{"formula": "NiB", "sg": "Cmcm", "xc": "GGA-PBEsol", "volume of the conventional unit cell (Z = 4) [Å³]": 62.76, "volume per atom [Å³]": 7.845}
{"formula": "ZrWN", "sg": "P3m1", "xc": "r²SCAN", "volume of the conventional unit cell [Å³]": 41.82, "number of atoms in the cell": 3}
{"formula": "HgInSeBr", "sg": "P3m1", "xc": "r²SCAN+rVV10", "volume of the conventional unit cell [Å³]": 119.9, "number of formula units Z": 1, "volume per atom [Å³]": 29.97}
{"formula": "Y4RuCd", "sg": "F-43m", "xc": "r²SCAN", "volume of the conventional unit cell [Å³]": 2526, "number of atoms in the cell": 96, "volume per atom [Å³]": 26.31}
{"formula": "CaLa2CoO6", "sg": "R-3", "xc": "r²SCAN", "volume of the conventional unit cell (hexagonal axes) [Å³]": 382.8, "number of atoms in the cell": 30}
{"formula": "Rb2PtTeSe", "sg": "Imm2", "xc": "r²SCAN", "volume of the conventional unit cell (Z = 2) [Å³]": 324.6, "volume per atom [Å³]": 32.46}
{"formula": "Be2SeTe", "sg": "I-42d", "xc": "GFN1-xTB (tight binding)", "volume of the conventional unit cell [Å³]": 307.5, "number of formula units Z": 4, "volume per atom [Å³]": 19.22}
{"formula": "ordered In0.25Ga0.75P0.75As0.25", "sg": "R3m", "xc": "MS0", "volume of the conventional unit cell (hexagonal axes, 24 atoms) [Å³]": 535.0}
{"formula": "Mo2Cr3Ge3C", "sg": "P63/mcm", "xc": "GGA-PBE", "volume of the conventional unit cell [Å³]": 241.2, "number of formula units Z": 2}
{"formula": "Mo3PdN", "sg": "Cmmm", "xc": "r²SCAN", "volume of the conventional unit cell (Z = 4) [Å³]": 268.6}
{"formula": "Rb2Hg3Se4", "sg": "C222", "xc": "r²SCAN+rVV10", "volume of the conventional unit cell (18 atoms) [Å³]": 541.1}
{"formula": "SrBiO3", "sg": "R-3", "xc": "r²SCAN", "volume of the conventional unit cell (hexagonal axes, Z = 6) [Å³]": 472.5}
{"formula": "LiScTi2N4", "sg": "Ccc2", "xc": "HSE", "volume of the conventional unit cell (Z = 4) [Å³]": 311.0}
{"formula": "EuNi4B4", "sg": "P42/n", "xc": "GGA-PBE", "volume of the conventional unit cell [Å³]": 194.4, "number of formula units Z": 2}
{"formula": "ZrAuAl2", "sg": "P4/mmm", "xc": "r²SCAN", "volume of the conventional unit cell [Å³]": 69.51, "number of atoms in the cell": 4, "volume per atom [Å³]": 17.38}
{"formula": "GeSb2Se4", "sg": "I-4m2", "xc": "RPBE", "volume of the conventional unit cell [Å³]": 398.8, "number of formula units Z": 2}
{"formula": "ScAsO4", "sg": "P21/c", "xc": "LAK", "volume of the conventional unit cell (12 atoms) [Å³]": 127.2}
{"formula": "Mg8SnSi3", "sg": "Pm-3m", "xc": "GGA-PBEsol", "volume of the conventional unit cell [Å³]": 265.7, "number of formula units Z": 1, "volume per atom [Å³]": 22.14}
{"formula": "hcp Sn", "xc": "AM05", "volume of the conventional unit cell [Å³]": 52.32, "number of atoms in the cell": 2, "volume per atom [Å³]": 26.16}
{"formula": "Ca2NiPdIn4", "sg": "Amm2", "xc": "MACE-MPA-0 (machine-learned potential)", "volume of the conventional unit cell [Å³]": 361.9, "number of atoms in the cell": 16}
{"formula": "PaAuSi", "sg": "P-6m2", "xc": "r²SCAN", "volume of the conventional unit cell (3 atoms) [Å³]": 61.35}
{"formula": "ordered W0.5Mo0.5N", "sg": "Imm2", "xc": "GGA-PBEsol", "volume of the conventional unit cell (8 atoms) [Å³]": 79.86}
{"formula": "Ru3Sn7", "sg": "Im-3m", "xc": "r²SCAN", "volume of the conventional unit cell [Å³]": 830.0, "number of formula units Z": 4, "volume per atom [Å³]": 20.75}
{"formula": "B2 RhAl", "xc": "SCAN", "volume of the conventional unit cell [Å³]": 25.95, "number of formula units Z": 1}